Calculated properties

- Cu7Si2 [P-3m1]: DFT-r2SCAN density ρ 7.93 g/cm3
- SnInS2Br [P21/m, No. 11]: r2SCAN+rVV10 shifted to the HSE06 gap calculated offset of the absorption onset above the band gap 0.69 eV, lowest photon energy with direct absorption coefficient α_dir ≥ 10 μm⁻¹ 3.45 eV, direct absorption coefficient at 589 nm 0.24 per μm, ideal solar cell efficiency η (thickness L = 0.5 μm, direct absorption) 10.3 %
- Mg2HfTiO6 [R3]: DFT-r2SCAN volume per atom 10.8 Å^3/atom
- TaNiSr2O6 [I4/m, No. 87]: r2SCAN+U DOS at EF with SOC 0.04 per eV per atom
- Mg2Ga2S5 [P-3m1]: r2SCAN+rVV10 maximum phonon wavenumber 473 cm^-1, phonon band centre 235 cm^-1, Debye temperature ΘD based on the mean phonon frequency ⟨ω⟩ 450 K, maximum phonon gap 33 cm^-1, E_ZPE 43.6 meV per atom, specific isochoric heat capacity cv at T = 298 K 0.571 J/(g K)
- trigonal MgCl2 (0001)/cubic AlP (110) interface: r2SCAN+rVV10 work of separation per unit area 0.155 J/m^2, shortest interfacial contact distance 3.44 Å, interfacial dipole energy -0.0817 eV
- YCuSe2 [C2/m], at 300 K: DFT-r2SCAN median mean free path of heat-carrying phonons 46 nm, median group velocity vg of the heat carriers 2.1 km/s, median lifetime of the phonons responsible for heat conduction 16 ps
- calcite-type ScBO3 [R-3c], Si on B's site: r2SCAN with HSE06 band edges ZPL energy for hole capture by the 0 charge state 4.83 eV, dFC (hole capture, initial charge state 0) 1.61 eV, mean energy of the phonons coupled to hole capture by a centre of charge 0 72 meV, Huang–Rhys factor (lower bound) for hole capture in the 0 charge state 22.3, classical barrier ΔEb for non-radiative hole capture in the 0 charge state 1.60 eV, Eem (radiative h⁺ capture, initial charge 0) 3.22 eV
- Cu3Pd3Mg2 [Pmmm, No. 47], Ag incorporated on the Cu sublattice (next to 4 Cu, 4 Mg and 4 Pd), 1 in 12: DFT-r2SCAN cell parameter a 3.926 Å, lattice parameter b 4.022 Å, lattice constant c 7.144 Å, average nearest-neighbor distance at the 12-coordinate dopant site 2.764 Å, per-atom volume change ΔV/V0 1.190 %
- PdO2 [P63mc, No. 186]: DFT-HSE06 calculated band-gap energy 2.59 eV
- ZnBeSe2 [Pmc21, No. 26]: DFT-HSE06 volume per atom 19.9 Å^3/atom
- Sr3Mg2Cu4 [C2/m]: DFT-r2SCAN ΔEf -0.03 eV per atom